Within r²SCAN, Sc2GeP (space group I41/amd) is found to have a unit cell volume (16 atoms) of 317.9 Å³.

NpGaYO₆ (space group #163) was studied in r²SCAN, where its volume of the conventional unit cell (Z = 2) equals 235.8 Å³.

Within LDA, PbGeP₂ (space group #156) is found to have a conventional cell volume of 106.1 Å³, a number of formula units Z of 1 and a volume per atom of 26.54 Å³.

4H-barium manganite (space group #194) was studied in HSE06, where its volume of the unit cell (20 atoms) equals 252.0 Å³.

Zn₃Cd₃S₂Se₄ (space group #6) was studied in PBEsol, where its cell volume equals 288.6 Å³ and its number of atoms in the cell equals 12.

TcO2 (space group P21/c) was studied in r²SCAN, where its unit-cell volume equals 129.5 Å³ and its number of atoms in the cell equals 12.

Within r²SCAN, AlLu₂Si₂ (space group #71) is found to have a volume of the unit cell (Z = 2) of 188.7 Å³.

Within LDA, NaCl-type lithium iodide is found to have a volume of the conventional unit cell of 195.5 Å³ and a number of atoms in the cell of 8.

Within r²SCAN, Hf₃Sb₂ (space group #166) is found to have a unit cell volume (hexagonal axes) of 722.7 Å³ and a number of formula units Z of 6.

Cu₂Lu₂Sr₂Se₃S₃ (space group #8) was studied in PBEsol, where its unit cell volume equals 517.7 Å³ and its number of formula units Z equals 2.

Within r²SCAN, NbNiRuZn (space group F-43m) is found to have a unit cell volume (Z = 4) of 222.2 Å³ and a volume per atom of 13.89 Å³.

Zn₃Cd₂MgO₆ (space group #157) was studied in r2SCAN+D3(BJ)-ATM, where its unit cell volume equals 156.9 Å³, its number of atoms in the cell equals 12 and its volume per atom equals 13.07 Å³.

titanium orthosilicate (space group #65) was studied in LAK, where its cell volume V (Z = 2) equals 111.0 Å³.

Mg₆LaGe₂ (space group #164) was studied in r²SCAN, where its unit cell volume (Z = 1) equals 200.1 Å³.

IrRhMnO₆ (space group #163) was studied in r2SCAN+U, where its unit cell volume equals 190.8 Å³, its number of atoms in the cell equals 18 and its volume per atom equals 10.60 Å³.

Within r²SCAN, Sn₂CdPbS₄ (space group #10) is found to have a volume of the unit cell of 192.2 Å³ and a number of atoms in the cell of 8.

Within PBEsol, ZnPd₂Mg (space group #225) is found to have a unit cell volume of 231.6 Å³ and a number of formula units Z of 4.

HfZr2VN4 (space group P2/m) was studied in HSE06, where its volume of the conventional unit cell (8 atoms) equals 90.41 Å³.

rock-salt sodium iodide was studied in PBEsol, where its cell volume V equals 261.1 Å³, its number of atoms in the cell equals 8 and its volume per atom equals 32.64 Å³.

Within HSE06, AlAg₂NaF₆ (space group #225) is found to have a conventional cell volume (40 atoms) of 512.1 Å³.

AuN₂Se (space group #2) was studied in HSE06+D3(BJ), where its volume of the unit cell equals 182.1 Å³, its number of atoms in the cell equals 8 and its volume per atom equals 22.77 Å³.

Sn₂NiRuTa₂ (space group #122) was studied in PBEsol, where its volume of the conventional unit cell (24 atoms) equals 440.4 Å³ and its volume per atom equals 18.35 Å³.

Within r2SCAN+rVV10, CsGa₃Se₂O₆F₆ (space group #186) is found to have a cell volume V of 520.2 Å³, a number of formula units Z of 2 and a volume per atom of 14.45 Å³.

Within HSE06, ZnCdMgSe₂S (space group #4) is found to have a volume of the unit cell (Z = 2) of 297.9 Å³ and a volume per atom of 24.82 Å³.

Within MACE-MPA-0 (machine-learned potential), CoCuAl (space group P3m1) is found to have a unit-cell volume (Z = 1) of 36.54 Å³.

Within SevenNet-l3i5 (machine-learned potential), In₅N₂PSbAs (space group #8) is found to have a unit cell volume of 470.3 Å³ and a number of atoms in the cell of 20.

Within PBEsol, Ge₂C (space group #44) is found to have a volume of the unit cell of 178.5 Å³ and a number of formula units Z of 4.

Within r²SCAN, La2Pd3AlGe4 (space group P-4m2) is found to have a conventional cell volume of 196.1 Å³, a number of formula units Z of 1 and a volume per atom of 19.61 Å³.

Within PBE+D3, Zn₃CdSe₄ (space group #215) is found to have a unit cell volume of 192.2 Å³ and a number of formula units Z of 1.

Within r²SCAN, Pt₂BaSi (space group #194) is found to have a unit-cell volume (Z = 2) of 182.1 Å³.

Within r2SCAN+rVV10, Pt₇Co₃ (space group #12) is found to have a unit-cell volume of 281.6 Å³, a number of formula units Z of 2 and a volume per atom of 14.08 Å³.

CsCl-type ruthenium monosilicide was studied in PBEsol, where its unit cell volume equals 24.63 Å³ and its number of atoms in the cell equals 2.